DFT results

Task: estimate the PBEsol result for Al3Ga3As2Sb4 (P3m1).
Answer: unit cell volume 322.8 Å³, number of atoms in the cell 12 and volume per atom 26.90 Å³

Q: What does PBEsol give for PbGeSi (P-3m1)?
A: The unit cell volume (Z = 2) is 155.8 Å³.

Q: What does PBEsol give for Hf2Mg3 (R-3m)?
A: The unit cell volume (hexagonal axes, 15 atoms) is 333.1 Å³.

Task: estimate the r2SCAN result for Hf3TiO2N4 (Ibca).
Answer: unit cell volume 968.8 Å³ and number of atoms in the cell 80

Task: estimate the r2SCAN result for HfTiAl4 (F-43m).
Answer: unit cell volume 395.8 Å³ and number of formula units Z 4

Task: estimate the HSE06 result for matlockite-type barium hydride chloride.
Answer: unit cell volume (6 atoms) 140.4 Å³ and volume per atom 23.40 Å³

Task: estimate the r2SCAN result for ZrHf2S6 (C2/m).
Answer: unit cell volume (18 atoms) 426.6 Å³

Q: What does PBE give for RbWF6 (rubidium hexafluorotungstate(V)) (P4_2/mcm)?
A: The unit cell volume is 315.7 Å³ and the number of atoms in the cell is 16.

Q: What does SevenNet-l3i5+D3(BJ) (machine-learned potential) give for Na3KSe2 (P-4m2)?
A: The unit cell volume is 168.7 Å³ and the number of formula units Z is 1.

Q: What does optB88-vdW give for PdZrMg (P-62m)?
A: The unit cell volume is 170.9 Å³ and the number of atoms in the cell is 9.

Task: estimate the PBEsol result for ZrHf3C4 (Pmmm).
Answer: unit cell volume 98.78 Å³, number of atoms in the cell 8 and volume per atom 12.35 Å³

Q: What does MACE-MPA-0 (machine-learned potential) give for W3Mo6Mn2Cr (Imm2)?
A: The unit cell volume (Z = 2) is 356.5 Å³.

Q: What does vdW-DF-C09 give for In4Te2SeS (P3m1)?
A: The unit cell volume is 252.6 Å³ and the number of formula units Z is 1.

Q: What does TPSS give for CoIrRu (Pmm2) (remark: doubtful)?
A: The unit cell volume is 77.24 Å³, the number of atoms in the cell is 6 and the volume per atom is 12.87 Å³.

Task: estimate the rigid-ion Morse (force field) result for SnGeO4 (Pmn2_1).
Answer: unit cell volume 127.7 Å³, number of formula units Z 2 and volume per atom 10.64 Å³

Q: What does PBEsol give for spinel CdAl2O4 (Fd-3m)?
A: The unit cell volume (Z = 8) is 588.5 Å³.

Task: estimate the r2SCAN+rVV10 result for Sn4Sc18N17 (R-3m).
Answer: unit cell volume (hexagonal axes) 1528 Å³ and number of formula units Z 3

Task: estimate the LDA result for Na4SeSO8 (F222).
Answer: unit cell volume (56 atoms) 705.9 Å³ and volume per atom 12.61 Å³

Task: estimate the r2SCAN result for GaCuMn2Ba2P4 (P4_2/nmc).
Answer: unit cell volume (Z = 2) 417.2 Å³

Task: estimate the PBEsol result for rock-salt tin(II) sulfide (Fm-3m).
Answer: unit cell volume (8 atoms) 189.5 Å³

Task: estimate the PET-MAD-S 1.6 (machine-learned potential) result for CdRb2Cs2P2 (R-3m).
Answer: unit cell volume (hexagonal axes, 21 atoms) 908.8 Å³ and volume per atom 43.27 Å³

Q: What does r2SCAN+SOC give for Zn3Ag2Mg (P6/mmm)?
A: The unit cell volume is 102.2 Å³, the number of formula units Z is 1 and the volume per atom is 17.04 Å³.

Task: estimate the r2SCAN+rVV10 result for Au3K3P2 (R-3m).
Answer: unit cell volume (hexagonal axes) 622.8 Å³ and number of atoms in the cell 24

Q: What does r2SCAN give for Sc2ZrPd3 (Immm)?
A: The unit cell volume (Z = 2) is 225.6 Å³ and the volume per atom is 18.80 Å³.